DFT results

PBEsol+DMFT gives V2CrB6 in P6/mmm a linear specific heat coefficient γ of 16.353 mJ/(mol K²).

PBEsol+DMFT predicts that InNbTi₂ in Fm3̄m has a linear specific heat coefficient γ of 9.364 mJ/(mol K²).

PBEsol+DMFT predicts that CoFeSi in P6₃/mmc has a linear specific heat coefficient γ of 87.24 mJ/(mol K²).

PBEsol+DMFT gives FeNV₃ in Cmcm a linear specific heat coefficient γ of 16.155 mJ/(mol K²).

PBEsol+DMFT gives PdTa in P4/nmm a linear specific heat coefficient γ of 2.316 mJ/(mol K²).

PBEsol+DMFT predicts that Ga₂GeRh₂(101̄0) in P3̄m1 (3.6 Å thick film) has a linear specific heat coefficient γ of 9.305 mJ/(mol K²).

PBEsol+DMFT predicts that CrFeP₄RhRu in Pm has a linear specific heat coefficient γ of 32.112 mJ/(mol K²).

PBEsol+DMFT gives AlCoPtTi in P4₂22 a linear specific heat coefficient γ of 13.268 mJ/(mol K²).

PBEsol+DMFT predicts that GaPd₃ in P6₃/mmc has a linear specific heat coefficient γ of 3.080 mJ/(mol K²).

PBEsol+DMFT gives C₂InSbV₄ in P6̄m2 a linear specific heat coefficient γ of 17.856 mJ/(mol K²).

PBEsol+DMFT predicts that Rh₃V in Pm3̄m (uniaxial strain ε = +0.75% along [111]) has a linear specific heat coefficient γ of 6.508 mJ/(mol K²).

PBEsol+DMFT gives HfNiSi₂ in Pmn2₁ a linear specific heat coefficient γ of 2.928 mJ/(mol K²).